First-principles data

Q: What does r2SCAN with spin–orbit coupling give for conduction electrons in Zn2Te3O8 in C2/c, No. 15?
A: The highest power factor normalised by the relaxation time at room temperature is 19 ×10¹⁰ W/(m K² s), the highest power factor normalised by the relaxation time at 600 K is 25 ×10¹⁰ W/(m K² s) and the highest power factor normalised by the relaxation time at 900 K is 28 ×10¹⁰ W/(m K² s).

Task: estimate the r2SCAN with spin–orbit coupling result for p-type carriers in pyrite-type plumbic oxide (remark: The undoped crystal's own electrons and holes change the coefficient by 10 μV/K or more up to 10²¹ per cm³ at 300 K, up to 10²¹ at 600 K and up to 10²¹ at 900 K, and the second set's often at heavier doping and lower temperature too. Those values, of which some even have their sign reversed, hang on the overlap, and on giving electrons and holes the same relaxation time. r2SCAN can close a real gap. HSE06 gives these bands no gap).
Answer: highest power factor normalised by the relaxation time at room temperature 41 ×10¹⁰ W/(m K² s), highest power factor normalised by the relaxation time at 600 K 33 ×10¹⁰ W/(m K² s) and highest power factor normalised by the relaxation time at 900 K 13 ×10¹⁰ W/(m K² s)

Q: What does r2SCAN with spin–orbit coupling give for p-type carriers in BeLiSb in P6_3mc, No. 186 (remark: The undoped crystal's own electrons and holes change the coefficient by 10 μV/K or more up to 10¹⁸ per cm³ at 900 K, and the second set's often at heavier doping and lower temperature too. Those values hang on the gap, and on giving electrons and holes the same relaxation time. r2SCAN usually makes a gap too narrow. HSE06 gives these bands a gap of 1.12 eV)?
A: The highest power factor normalised by the relaxation time at room temperature is 3.9 ×10¹⁰ W/(m K² s), the highest power factor normalised by the relaxation time at 600 K is 12 ×10¹⁰ W/(m K² s) and the highest power factor normalised by the relaxation time at 900 K is 22 ×10¹⁰ W/(m K² s).

Q: What does r2SCAN with spin–orbit coupling give for holes in Cd7ZnTe8 in F-43m (remark: The undoped crystal's own electrons and holes change the coefficient by 10 μV/K or more up to 10¹⁸ per cm³ at 900 K, and the second set's often at heavier doping and lower temperature too. Those values hang on the gap, and on giving electrons and holes the same relaxation time. r2SCAN usually makes a gap too narrow. HSE06 gives these bands a gap of 1.32 eV)?
A: The highest power factor normalised by the relaxation time at room temperature is 5.9 ×10¹⁰ W/(m K² s), the highest power factor normalised by the relaxation time at 600 K is 16 ×10¹⁰ W/(m K² s) and the highest power factor normalised by the relaxation time at 900 K is 28 ×10¹⁰ W/(m K² s).

Task: estimate the r2SCAN with spin–orbit coupling result for conduction electrons in P2Te2O9 in Cc, No. 9 (remark: The electrons are so heavy that they may hop rather than move in bands, which the calculation assumes).
Answer: highest power factor normalised by the relaxation time at room temperature 6.0 ×10¹⁰ W/(m K² s), highest power factor normalised by the relaxation time at 600 K 9.4 ×10¹⁰ W/(m K² s) and highest power factor normalised by the relaxation time at 900 K 9.2 ×10¹⁰ W/(m K² s)

Task: estimate the r2SCAN with spin–orbit coupling result for conduction electrons in hafnium tungstate in P2_13, No. 198 (remark: The electrons are so heavy that they may hop rather than move in bands, which the calculation assumes).
Answer: highest power factor normalised by the relaxation time at room temperature 9.9 ×10¹⁰ W/(m K² s), highest power factor normalised by the relaxation time at 600 K 11 ×10¹⁰ W/(m K² s) and highest power factor normalised by the relaxation time at 900 K 10 ×10¹⁰ W/(m K² s)

Task: estimate the r2SCAN with spin–orbit coupling result for holes in Ag3MoO3F3 in R3.
Answer: highest power factor normalised by the relaxation time at room temperature 13 ×10¹⁰ W/(m K² s), highest power factor normalised by the relaxation time at 600 K 19 ×10¹⁰ W/(m K² s) and highest power factor normalised by the relaxation time at 900 K 19 ×10¹⁰ W/(m K² s)

Q: What does HSE06 with spin–orbit coupling give for conduction electrons in antiperovskite lithium oxide bromide in Pm-3m, No. 221?
A: The highest power factor normalised by the relaxation time at room temperature is 11 ×10¹⁰ W/(m K² s), the highest power factor normalised by the relaxation time at 600 K is 33 ×10¹⁰ W/(m K² s) and the highest power factor normalised by the relaxation time at 900 K is 65 ×10¹⁰ W/(m K² s).